Compound	Space group	Case	Functional	Result
PtSbSr	P-6m2, hexagonal	neutral antimony vacancy, 24 atoms per supercell	DFT-HSE06	mean density of states in a window of roughly ±0.4 eV centred on EF 0.403 states/eV per atom
CaMg2Zn9	C2/m, monoclinic	-	DFT-PBEsol	mean density of states in a window of roughly ±0.4 eV centred on EF 0.280 states/eV per atom
IrMo3PtRu	Amm2, orthorhombic	at 16 GPa	DFT-r2SCAN	mean density of states in a window of roughly ±0.4 eV centred on EF 0.713 states/eV per atom
Cu4LuO8Y	I-4, tetragonal	-	optPBE-vdW	mean density of states in a window of roughly ±0.4 eV centred on EF 0.388 states/eV per atom; near-EF spin polarization 28.02 %; maximum local spin moment 0.239 μ_B